Computed values

AsGa5InP5 (space group P3m1)
functional: r2SCAN
conventional cell volume: 258.6 Å³
number of atoms in the cell: 12